Simulation summary

crystal, space group, theory, remark, relative energy E_rel (reference: R-3 ordering) [meV per atom]
PdRuF6, "P3, trigonal", optPBE-vdW, doubtful: it includes the strain energy of another functional's geometry, 11.96